{"compound": "La3 O6 Sc1", "space_group": "Ia-3, No. 206", "system": "temperature: 300, mass of: Sc, mass: 88.9", "method": "Boltzmann equation in PET-MAD, on a structure that the potential relaxed and DFT didn't, with Sc's mass set to 88.9", "proportion of lattice thermal conductivity due to intermode tunnelling at 300 K (Boltzmann transport, ML interatomic potential, modified mass for one element) [%]": 19.92, "proportion of heat-carrying phonon scattering due to 4-phonon interactions at 300 K (Peierls-Boltzmann equation, machine-learning force field, one element assigned a different mass) [%]": 3.3, "phonon mean free path at 50% cumulative lattice thermal conductivity at 300 K (BTE, machine-learning potential, one element's mass changed) [nm]": 34.8, "κ_lat(300 K) along the a axis from the BTE with MLIP force constants and mass substitution on one element [W/m·K]": 2.95, "κL along b at 300 K (BTE, MLIP, one element's mass modified) [W/m·K]": 2.95, "lattice thermal conductivity along the c axis at 300 K (BTE, machine-learning potential) with the atomic mass of one element changed [W/m·K]": 2.95}